DFT results

Compound & Space group & Case & Functional & Remark & Seebeck coefficient α for a doping density of 1e+18/cm³ at 900 K [μV K⁻¹] & Seebeck coefficient α for a doping density of 1e+19/cm³ at 900 K [μV K⁻¹] & Seebeck coefficient α for a doping density of 1e+20/cm³ at 900 K [μV K⁻¹] & Seebeck coefficient α for a doping density of 1e+21/cm³ at 900 K [μV K⁻¹] \\
\hline
Sc$_{2}$SiS & R$\bar{3}$m, no. 166 & hole transport & r²SCAN + spin-orbit coupling & The undoped crystal's own electrons and holes change the coefficient by 10 μV/K or more up to 10²¹ per cm³ at 300 K, up to 10²¹ at 600 K and up to 10²¹ at 900 K, and the second set's often at heavier doping and lower temperature too. Those values, of which some even have their sign reversed, hang on the overlap, and on giving electrons and holes the same relaxation time. r2SCAN can close a real gap. HSE06 gives these bands no gap & -16 & -16 & -16 & -11 \\